At the DFT (PBE) level, Dy2O2IBr (Pmma) shows a volume of the unit cell of 335.3 Å³ and a number of formula units Z of 2.